AlPt8 (space group #139) was studied in r2SCAN (remark: metallic, and in good metals electrons carry most of the heat), where its Pugh's ductility index (B/G) equals 3.41, its longitudinal wave velocity equals 4.33 km/s, its transverse elastic wave velocity vt equals 1.99 km/s, its average speed of sound equals 2.24 km/s, its T_Debye equals 270 K and its κL,min equals 0.76 W/m·K.
Within r2SCAN, Al2AgPd (space group #123) (remark: metallic, and in good metals electrons carry most of the heat) is found to have a Pugh's ductility index (B/G) of 2.90, a longitudinal wave velocity of 5.20 km/s, a transverse elastic wave velocity vt of 2.53 km/s, an average speed of sound of 2.84 km/s, a T_Debye of 342 K and a κL,min of 0.94 W/m·K.
ZrHf2P (space group #63) was studied in r2SCAN (remark: metallic, and in good metals electrons carry most of the heat), where its Pugh's ductility index (B/G) equals 2.00, its longitudinal wave velocity equals 4.73 km/s, its transverse elastic wave velocity vt equals 2.59 km/s, its average speed of sound equals 2.89 km/s, its T_Debye equals 320 K and its κL,min equals 0.76 W/m·K.
MoGdC2 (space group #62) was studied in r2SCAN (remark: metallic, and in good metals electrons carry most of the heat), where its Pugh's ductility index (B/G) equals 1.92, its longitudinal wave velocity equals 6.22 km/s, its transverse elastic wave velocity vt equals 3.45 km/s, its average speed of sound equals 3.84 km/s, its T_Debye equals 483 K and its κL,min equals 1.3 W/m·K.
Within r2SCAN, GaNi2Mg3La2 (space group #8) (remark: metallic, and in good metals electrons carry most of the heat) is found to have a Pugh's ductility index (B/G) of 2.03, a longitudinal wave velocity of 4.33 km/s, a transverse elastic wave velocity vt of 2.36 km/s, an average speed of sound of 2.63 km/s, a T_Debye of 284 K and a κL,min of 0.66 W/m·K.
AlPt2SrSi (space group #129) was studied in r2SCAN (remark: metallic, and in good metals electrons carry most of the heat), where its Pugh's ductility index (B/G) equals 3.37, its longitudinal wave velocity equals 4.17 km/s, its transverse elastic wave velocity vt equals 1.92 km/s, its average speed of sound equals 2.17 km/s, its T_Debye equals 242 K and its κL,min equals 0.63 W/m·K.
Within r2SCAN, Pd3NaO4 (space group #223) (remark: metallic, and in good metals electrons carry most of the heat) is found to have a Pugh's ductility index (B/G) of 3.04, a longitudinal wave velocity of 6.02 km/s, a transverse elastic wave velocity vt of 2.88 km/s, an average speed of sound of 3.24 km/s, a T_Debye of 429 K and a κL,min of 1.3 W/m·K.
Within r2SCAN, NiHfScSi2 (space group #12) (remark: metallic, and in good metals electrons carry most of the heat) is found to have a Pugh's ductility index (B/G) of 1.65, a longitudinal wave velocity of 6.16 km/s, a transverse elastic wave velocity vt of 3.56 km/s, an average speed of sound of 3.96 km/s, a T_Debye of 471 K and a κL,min of 1.2 W/m·K.
Within r2SCAN, YRhPdAu (space group Pmmm) (remark: metallic, and in good metals electrons carry most of the heat) is found to have a Pugh's ductility index (B/G) of 2.39, a longitudinal wave velocity of 4.40 km/s, a transverse elastic wave velocity vt of 2.28 km/s, an average speed of sound of 2.55 km/s, a T_Debye of 293 K and a κL,min of 0.74 W/m·K.
Within r2SCAN+rVV10, TaFeTe3 (space group #11) is found to have a Pugh's ductility index (B/G) of 1.36, a longitudinal wave velocity of 2.75 km/s, a transverse elastic wave velocity vt of 1.68 km/s, an average speed of sound of 1.85 km/s, a T_Debye of 184 K and a κL,min of 0.38 W/m·K.
Within r2SCAN, Ir4NiTi5 (space group #123) (remark: metallic, and in good metals electrons carry most of the heat) is found to have a Pugh's ductility index (B/G) of 2.90, a longitudinal wave velocity of 5.24 km/s, a transverse elastic wave velocity vt of 2.55 km/s, an average speed of sound of 2.86 km/s, a T_Debye of 349 K and a κL,min of 0.96 W/m·K.
Within r2SCAN+U, MnInTeO6 (space group Pc) is found to have a Pugh's ductility index (B/G) of 2.37, a longitudinal wave velocity of 6.64 km/s, a transverse elastic wave velocity vt of 3.45 km/s, an average speed of sound of 3.86 km/s, a T_Debye of 508 K and a κL,min of 1.5 W/m·K.
Ga5Zn7 (space group #12) was studied in r2SCAN (remark: metallic, and in good metals electrons carry most of the heat), where its Pugh's ductility index (B/G) equals 3.97, its longitudinal wave velocity equals 3.68 km/s, its transverse elastic wave velocity vt equals 1.60 km/s, its average speed of sound equals 1.81 km/s, its T_Debye equals 214 K and its κL,min equals 0.61 W/m·K.
InPd2Ca (space group #194) was studied in r2SCAN (remark: metallic, and in good metals electrons carry most of the heat), where its Pugh's ductility index (B/G) equals 2.21, its longitudinal wave velocity equals 3.88 km/s, its transverse elastic wave velocity vt equals 2.06 km/s, its average speed of sound equals 2.30 km/s, its T_Debye equals 250 K and its κL,min equals 0.59 W/m·K.
IrS2 (space group C2/m) was studied in r2SCAN (remark: metallic, and in good metals electrons carry most of the heat), where its Pugh's ductility index (B/G) equals 1.69, its longitudinal wave velocity equals 5.01 km/s, its transverse elastic wave velocity vt equals 2.88 km/s, its average speed of sound equals 3.20 km/s, its T_Debye equals 373 K and its κL,min equals 0.92 W/m·K.
YCuAu (space group P-6m2) was studied in r2SCAN (remark: metallic, and in good metals electrons carry most of the heat), where its Pugh's ductility index (B/G) equals 4.58, its longitudinal wave velocity equals 3.59 km/s, its transverse elastic wave velocity vt equals 1.48 km/s, its average speed of sound equals 1.67 km/s, its T_Debye equals 184 K and its κL,min equals 0.49 W/m·K.
Nb3Mg5N8 (space group #166) was studied in r2SCAN (remark: metallic, and in good metals electrons carry most of the heat), where its Pugh's ductility index (B/G) equals 1.37, its longitudinal wave velocity equals 8.92 km/s, its transverse elastic wave velocity vt equals 5.43 km/s, its average speed of sound equals 5.99 km/s, its T_Debye equals 818 K and its κL,min equals 2.3 W/m·K.
Sn3AlCa4 (space group #140) was studied in r2SCAN (remark: metallic, and in good metals electrons carry most of the heat), where its Pugh's ductility index (B/G) equals 1.77, its longitudinal wave velocity equals 4.24 km/s, its transverse elastic wave velocity vt equals 2.41 km/s, its average speed of sound equals 2.68 km/s, its T_Debye equals 263 K and its κL,min equals 0.55 W/m·K.
Within r2SCAN, Ru5Ta3 (space group #65) (remark: metallic, and in good metals electrons carry most of the heat) is found to have a Pugh's ductility index (B/G) of 2.35, a longitudinal wave velocity of 5.54 km/s, a transverse elastic wave velocity vt of 2.89 km/s, an average speed of sound of 3.23 km/s, a T_Debye of 388 K and a κL,min of 1.0 W/m·K.
zinc metavanadate (ZnV2O6) (space group #162) was studied in r2SCAN, where its Pugh's ductility index (B/G) equals 2.30, its longitudinal wave velocity equals 7.31 km/s, its transverse elastic wave velocity vt equals 3.84 km/s, its average speed of sound equals 4.29 km/s, its T_Debye equals 593 K and its κL,min equals 1.8 W/m·K.
Co5V4 (space group #139) was studied in r2SCAN (remark: metallic, and in good metals electrons carry most of the heat), where its Pugh's ductility index (B/G) equals 2.41, its longitudinal wave velocity equals 6.10 km/s, its transverse elastic wave velocity vt equals 3.15 km/s, its average speed of sound equals 3.53 km/s, its T_Debye equals 464 K and its κL,min equals 1.3 W/m·K.
Within r2SCAN+U, BaMoP2O8 (space group #147) is found to have a Pugh's ductility index (B/G) of 1.80, a longitudinal wave velocity of 4.65 km/s, a transverse elastic wave velocity vt of 2.63 km/s, an average speed of sound of 2.92 km/s, a T_Debye of 364 K and a κL,min of 0.97 W/m·K.
Y3La5Sb8 (space group #166) was studied in r2SCAN+rVV10 (remark: metallic, and in good metals electrons carry most of the heat), where its Pugh's ductility index (B/G) equals 1.69, its longitudinal wave velocity equals 4.18 km/s, its transverse elastic wave velocity vt equals 2.40 km/s, its average speed of sound equals 2.67 km/s, its T_Debye equals 248 K and its κL,min equals 0.49 W/m·K.
Co6Ni5Rh (space group Cmmm) was studied in r2SCAN (remark: metallic, and in good metals electrons carry most of the heat), where its Pugh's ductility index (B/G) equals 2.95, its longitudinal wave velocity equals 5.75 km/s, its transverse elastic wave velocity vt equals 2.78 km/s, its average speed of sound equals 3.12 km/s, its T_Debye equals 418 K and its κL,min equals 1.3 W/m·K.
Within r2SCAN, Pb3GeO5 (space group P21) is found to have a Pugh's ductility index (B/G) of 1.20, a longitudinal wave velocity of 2.78 km/s, a transverse elastic wave velocity vt of 1.75 km/s, an average speed of sound of 1.93 km/s, a T_Debye of 222 K and a κL,min of 0.52 W/m·K.
Within r2SCAN, calcite-type lutetium borate is found to have a Pugh's ductility index (B/G) of 2.28, a longitudinal wave velocity of 6.07 km/s, a transverse elastic wave velocity vt of 3.20 km/s, an average speed of sound of 3.57 km/s, a T_Debye of 475 K and a κL,min of 1.4 W/m·K.
C16H26B2N2O8 (space group #1) was studied in r2SCAN+rVV10, where its Pugh's ductility index (B/G) equals 2.07, its longitudinal wave velocity equals 4.31 km/s, its transverse elastic wave velocity vt equals 2.34 km/s, its average speed of sound equals 2.61 km/s, its T_Debye equals 384 K and its κL,min equals 1.2 W/m·K.
Within r2SCAN+rVV10, HfRaS3 (space group #221) is found to have a Pugh's ductility index (B/G) of 1.66, a longitudinal wave velocity of 4.77 km/s, a transverse elastic wave velocity vt of 2.76 km/s, an average speed of sound of 3.06 km/s, a T_Debye of 311 K and a κL,min of 0.67 W/m·K.
GaZn4Ag3Sr2 (space group #115) was studied in r2SCAN (remark: metallic, and in good metals electrons carry most of the heat), where its Pugh's ductility index (B/G) equals 3.99, its longitudinal wave velocity equals 3.47 km/s, its transverse elastic wave velocity vt equals 1.50 km/s, its average speed of sound equals 1.70 km/s, its T_Debye equals 182 K and its κL,min equals 0.47 W/m·K.
C7H8BNO2 (space group #19) was studied in r2SCAN+rVV10, where its Pugh's ductility index (B/G) equals 1.80, its longitudinal wave velocity equals 4.53 km/s, its transverse elastic wave velocity vt equals 2.56 km/s, its average speed of sound equals 2.85 km/s, its T_Debye equals 410 K and its κL,min equals 1.3 W/m·K.
Within r2SCAN, WCoLa3O6S3 (space group #176) is found to have a Pugh's ductility index (B/G) of 1.98, a longitudinal wave velocity of 5.36 km/s, a transverse elastic wave velocity vt of 2.95 km/s, an average speed of sound of 3.29 km/s, a T_Debye of 396 K and a κL,min of 1.0 W/m·K.
C20H28N2O4 (space group #2) was studied in r2SCAN+rVV10, where its Pugh's ductility index (B/G) equals 3.13, its longitudinal wave velocity equals 4.39 km/s, its transverse elastic wave velocity vt equals 2.08 km/s, its average speed of sound equals 2.33 km/s, its T_Debye equals 344 K and its κL,min equals 1.2 W/m·K.